Computed values

Ca3 Mn1 O4 (space group No. 12) / r2SCAN meta-GGA / magnetic moment 0.00 μB per formula unit
Ba3 Mn1 N3 (space group No. 176) / DFT (PBEsol) (remark: other calculations of this phase find no net moment) / magnetic moment 0.89 μB per formula unit
As2 Cu1 O8 Sr2 (space group No. 12) / DFT (PBEsol) / magnetic moment 0.00 μB per formula unit
Fe1 Mg2 N6 Ti3 (space group No. 51) / r2SCAN meta-GGA / magnetic moment 0.00 μB per formula unit
NiO (nickel monoxide) (space group No. 156) / DFT (PBEsol) (remark: another spin order may be lower) / magnetic moment 1.73 μB per formula unit
Ga2 Se5 (space group No. 87) / r²SCAN+rVV10 / magnetic moment 0.00 μB per formula unit
H11 Hf1 O12 Y3 (space group No. 1) / r²SCAN+rVV10 / magnetic moment 0.00 μB per formula unit
Ba1 O6 Ru1 Sn1 Sr1 (space group No. 82) / DFT-LDA (remark: another spin order may be lower) / magnetic moment 2.00 μB per formula unit
O24 Ru4 Sr8 Te1 W1 (space group No. 12) / r2SCAN meta-GGA / magnetic moment 0.00 μB per formula unit
Al3 Mn1 Ta2 (space group No. 194) / r2SCAN meta-GGA / magnetic moment 0.00 μB per formula unit
Co1 Ni5 Pt4 (space group No. 123) / PBEsol+SOC (remark: another spin order may be lower) / magnetic moment 5.83 μB per formula unit
H2 La1 Pd2 (space group No. 191) / r2SCAN meta-GGA / magnetic moment 0.00 μB per formula unit
In3 Zr5 (space group No. 193) / r2SCAN meta-GGA / magnetic moment 0.00 μB per formula unit
Ca3 N4 U1 (space group No. 139) / HSE06 hybrid DFT / magnetic moment 0.00 μB per formula unit
Fe1 Ni2 (space group No. 139) / DFT (PBEsol) / magnetic moment 3.72 μB per formula unit
Ag2 Ge1 O6 Te1 (space group No. 146) / HSE06 hybrid DFT / magnetic moment 0.00 μB per formula unit